| crystal | symmetry | functional | result |
|---|---|---|---|
| Lu2AlGaO6 | R3 | MACE-MPA-0 (machine-learned potential) | unit cell volume (hexagonal axes, 30 atoms) 343.9 Å³; volume per atom 11.46 Å³ |
| Ra6EuCl2F12 | P-6 | r²SCAN | unit cell volume 432.4 Å³; number of atoms in the cell 21 |
| InGaNBi | Pmn2₁ | PET-OMat-S (machine-learned potential) | unit cell volume (Z = 2) 184.7 Å³ |
| ZrSnPtS₆ (zirconium tin platinum sulfide) | Cm | rVV10 | unit cell volume (18 atoms) 394.4 Å³; volume per atom 21.91 Å³ |
| CaZnW₂O₈ (calcium zinc tungsten oxide) | I4̄ | GGA-PBEsol | unit cell volume 282.5 Å³; number of atoms in the cell 24 |
| intermetallic CaPt | P4/mmm | r²SCAN | unit cell volume (2 atoms) 41.44 Å³ |
| Sc4Zr3TiIn4 | C2/m | HISS | unit cell volume 535.3 Å³; number of atoms in the cell 24 |
| Ge2Ga2Se5 | P-3m1 | DFT-LDA | unit cell volume 186.9 Å³; number of atoms in the cell 9 |